DFT results

Crystal	Space group	Functional	Upper-to-lower edge frequency ratio of the lowest phonon band gap (machine-learning potential, 1 if no gap)	MLIP zero-point energy E_ZPE [meV atom⁻¹]	S_vib (298 K, MLIP) [J/(mol K)]
Sr3La2As4 (strontium lanthanum arsenide)	C2/m, no. 12	PET-MAD, harmonic, on a structure that the potential relaxed and DFT didn't	1	21.5	375.3